V2MoRuN2 [C2] was studied in optPBE-vdW, where its unit cell volume equals 135.7 Å³ and its number of formula units Z equals 2.